First-principles data

Crystal & Space group & Functional & Result \\
\hline
CdCu$_{2}$GeSe$_{3}$S & Cm, No. 8 & r2SCAN & temperature derivative of the energy gap at room temperature -0.12 meV/K; zero-point renormalization of the band gap -41 meV; E$_{g}$(300 K) − E$_{g}$(static lattice) -57 meV; change in band gap from 0 to 300 K -16 meV; mean ε$_{∞}$ 10.80 \\
ZnCd$_{3}$Se$_{4}$ & P$\bar{4}$3m, No. 215 & r2SCAN & electron-phonon contribution to the band gap temperature coefficient at room temperature (fixed lattice) -0.29 meV/K; electron-phonon zero-point renormalization of the band gap (fixed lattice) -53 meV; fixed-lattice el-ph ΔE$_{g}$(300 K) including ZPR -119 meV \\
SnInCo$_{3}$S$_{2}$ & R$\bar{3}$m, No. 166 & r2SCAN & electron-phonon contribution to the band gap temperature coefficient at room temperature (fixed lattice) -0.17 meV/K; electron-phonon zero-point renormalization of the band gap (fixed lattice) -31 meV; fixed-lattice el-ph ΔE$_{g}$(300 K) including ZPR -67 meV \\
Cu2ZnSiSeS3 & Cm & r2SCAN & electron-phonon contribution to the band gap temperature coefficient at room temperature (fixed lattice) -0.25 meV/K; electron-phonon zero-point renormalization of the band gap (fixed lattice) -75 meV; fixed-lattice el-ph ΔE$_{g}$(300 K) including ZPR -120 meV \\
NbInMg$_{2}$O$_{6}$ & R3, No. 146 & r2SCAN & implicit (volume expansion) part of the temperature derivative of the energy gap at room temperature -0.05 meV/K; band gap shift due to zero-point lattice expansion -19 meV; thermal expansion contribution to the band gap renormalization at room temperature (including zero-point expansion) -26 meV \\
TaLi$_{7}$O$_{6}$ & R3, No. 146 & r2SCAN & temperature derivative of the energy gap at room temperature -0.80 meV/K; zero-point renormalization of the band gap -880 meV; E$_{g}$(300 K) − E$_{g}$(static lattice) -999 meV; change in band gap from 0 to 300 K -119 meV; mean ε$_{∞}$ 3.20 \\
monoclinic Ga2S3 & Cc & r2SCAN & electron-phonon contribution to the band gap temperature coefficient at room temperature (fixed lattice) -0.97 meV/K; electron-phonon zero-point renormalization of the band gap (fixed lattice) -178 meV; fixed-lattice el-ph ΔE$_{g}$(300 K) including ZPR -386 meV \\
Ga$_{3}$ScN$_{4}$ & Cm, No. 8 & r2SCAN & electron-phonon contribution to the band gap temperature coefficient at room temperature (fixed lattice) -0.44 meV/K; electron-phonon zero-point renormalization of the band gap (fixed lattice) -227 meV; fixed-lattice el-ph ΔE$_{g}$(300 K) including ZPR -308 meV \\
CdGeP$_{2}$ chalcopyrite & - & r2SCAN & electron-phonon contribution to the band gap temperature coefficient at room temperature (fixed lattice) -0.24 meV/K; electron-phonon zero-point renormalization of the band gap (fixed lattice) -47 meV; fixed-lattice el-ph ΔE$_{g}$(300 K) including ZPR -95 meV \\